Calculated properties

When Y4PdTe2Se (P2/m) is calculated with r²SCAN+rVV10, the energy above hull is 36 meV/atom, the cohesive energy is 5.20 eV/atom, the states at Fermi level is 0.54 per eV per atom, the unenhanced Sommerfeld coefficient is 10.16 mJ/(mol K²), the density is 6.20 g/cm³ and the formation energy with spin-orbit coupling is -1.504 eV/atom.